Computed values

At the EAM (force field) level, TiMo3 (space group R-3m) shows a lowest optical phonon frequency at Γ (imaginary shown as negative) of 134.4 cm-1.

At the PET-OMat-S (machine-learned potential) level, rhombohedral Pt₂Cu₃ (space group R3̄m) shows a lowest optical phonon frequency at Γ (imaginary shown as negative) of 45.37 cm-1.

At the PBEsol level, GaAlP2 (space group P3m1) shows a lowest optical phonon frequency at Γ (imaginary shown as negative) of 85.69 cm-1, a Tr(κL)/3 at 300 K of 49.08 W/mK, a basal-plane (⊥ c) lattice thermal conductivity at T = 300 K of 52.81 W/mK, a κL,c(300 K) of 41.61 W/mK and an isotopically pure lattice thermal conductivity κ_pure at 300 K, averaged over x, y and z of 50.17 W/mK.

According to GFN1-xTB (tight binding), wurtzite BP (space group P6₃mc) (6 GPa) has a lowest optical phonon frequency at Γ (imaginary shown as negative) of 188.3 cm-1.